Computed values

formula  space group  functional  result
Ca2MgZn3In4  P-4m2  r2SCAN meta-GGA  ε″ (interband, 0.5 eV) 29; ε″ (interband, 0.75 eV) 22; ε″ (interband, 1 eV) 20; ε″ (interband, 1.25 eV) 19; ε″ (interband, 1.5 eV) 23; ε″ (interband, 2 eV) 23
La2Zn2Ge3  #63  r2SCAN meta-GGA  ε″ (interband, 3 eV) 18; ε″ (interband, 5 eV) 7.9